- Al6CuRh (#65): DFT-HSE06 DOS near E_F (about ±0.2 eV) 0.324 states/eV per atom
- LaCuOSe (P4/nmm): DFT-r2SCAN conduction-band Fröhlich electron–phonon coupling constant 1.49, conduction-band polaron binding energy 56 meV, electron polaron effective mass 0.82 m0, hole Fröhlich coupling constant 1.76, hole polaron binding energy 66 meV, hole polaron effective mass 1.2 m0